First-principles data

| compound | symmetry | functional | depth of a free layer's highest filled level below the vacuum's [eV] | step in the vacuum level across a free layer [eV] | calculated excess of a free layer's band gap over the crystal's [eV] | net moment of a free layer [μB per nm²] | exfoliation energy [meV/Å²] |
|---|---|---|---|---|---|---|---|
| trigonal Al1 Br1 S2 Zn1 | P3m1, No. 156 | r²SCAN+rVV10 | 4.86 | 3.68 | -1.19 | 0 | 38.7 |